Simulation summary

[DFT-r2SCAN] Sr2BeSi2O7 (space group P42/mnm): theoretical density = 3.87 g/cm^3, E_compound − E_competing phases = 29 meV per atom, cohesion energy = 6.24 eV atom⁻¹
[optB86b-vdW] OsBaSi (space group #129): theoretical density = 7.87 g/cm^3, E_compound − E_competing phases = 16 meV per atom, density of states at the Fermi level = 0.57 per eV per atom
[DFT-PBEsol] Zr3SiO (space group Cmcm): theoretical density = 6.57 g/cm^3, E_compound − E_competing phases = 4 meV per atom, density of states at the Fermi level = 0.39 per eV per atom
[r2SCAN+rVV10] CeCs2F6 (space group #63): theoretical density = 5.08 g/cm^3, E_compound − E_competing phases = -36 meV per atom, cohesion energy = 4.93 eV atom⁻¹
[DFT-r2SCAN] PdAg7F4 (space group #10): theoretical density = 8.86 g/cm^3, E_compound − E_competing phases = 24 meV per atom, cohesion energy = 3.10 eV atom⁻¹, density of states at the Fermi level = 0.11 per eV per atom
[r2SCAN+rVV10] amorphous 51TiO2-49HfO2 (mol%) (remark: a learned potential made the glass): density (d) = 6.753 g/cm^3, Young's modulus = 133 GPa, average cation coordination number = 6.05, avg. bond length = 2.027 Å, energy of formation = -3.51 eV atom⁻¹
[r2SCAN+U] weberite-type U2Ba2O7: theoretical density = 7.50 g/cm^3, E_compound − E_competing phases = -87 meV per atom
[r2SCAN+rVV10] amorphous Al55B45 oxide (remark: a learned potential made the glass): mass per unit volume = 2.65 g/cm^3
[DFT-r2SCAN] Rh4BaSb2O12 (space group #87) (remark: elastically unstable): theoretical density = 6.78 g/cm^3
[r2SCAN+rVV10] amorphous Si4O5N2 (remark: a learned potential made the glass): ρ = 2.50 g/cm^3
[r2SCAN+rVV10] copper(I) sulfide (space group #178), spin-unpolarized: theoretical density = 5.58 g/cm^3, cohesion energy = 3.93 eV atom⁻¹, density of states at the Fermi level = 0.017 per eV per atom; vs lab value: Cu2S (chalcocite, P21/c): density 5.6 g/cm³ (293 K); Cu2S (phase not stated): cohesive energy 3.55 eV per atom (heats of formation)
[r2SCAN+rVV10] CdZn2Se3 (space group Cmc21): theoretical density = 5.48 g/cm^3, E_compound − E_competing phases = 5 meV per atom, cohesion energy = 2.92 eV atom⁻¹
[r2SCAN+rVV10] amorphous As18Te52S30 (remark: a learned potential made the glass): density (d) = 4.700 g/cm^3, Young's modulus = 17.729 GPa, average number of nearest neighbors per atom = 2.267, avg. bond length = 2.552 Å, energy of formation = 0.056 eV atom⁻¹
[r2SCAN+U] orthorhombic FePrO3: theoretical density = 6.72 g/cm^3, E_compound − E_competing phases = -46 meV per atom; vs lab value: density 6.79 g/cm³ (orthorhombic)
[DFT-r2SCAN] Sc2Ni2In (space group P4/mbm): theoretical density = 6.34 g/cm^3, cohesion energy = 4.47 eV atom⁻¹, density of states at the Fermi level = 0.53 per eV per atom
[r2SCAN+rVV10] amorphous 57.5La2O3-42.5HfO2 (mol%) (remark: a learned potential made the glass): mass per unit volume = 6.96 g/cm^3